At the r²SCAN+U+rVV10 level, Co5CrO12 (P-1, triclinic) shows a T_N of 66 K, a MFA critical temperature T_c of 160 K, a Curie–Weiss temperature of 26 K, a spin-wave bandwidth of 104 meV and a maximum spin-wave velocity of 15 km s⁻¹.